First-principles data

delafossite YCuO2 (R-3m) / DFT-PBE / cell volume V (hexagonal axes, 12 atoms): 188.9 Å³
intermetallic PtCd2 (Fm-3m) / DFT-PBE / conventional cell volume (12 atoms): 270.6 Å³